Computed values

Task: estimate the r2SCAN meta-GGA result for monoclinic Ge$_{2}$IrLa$_{2}$ (space group C2/m).
Answer: net magnetic moment 0.00 μB/formula unit

Task: estimate the DFT-LDA result for cubic Co$_{2}$GaGe (space group Fm-3m).
Answer: net magnetic moment 1.09 μB/formula unit

Q: What does r2SCAN meta-GGA give for orthorhombic O$_{6}$OsRuTl (space group Ima2)?
A: The net magnetic moment is 0.00 μB/formula unit.

Task: estimate the r2SCAN meta-GGA result for orthorhombic BaCo$_{2}$S$_{3}$ (space group Cmcm).
Answer: net magnetic moment 0.00 μB/formula unit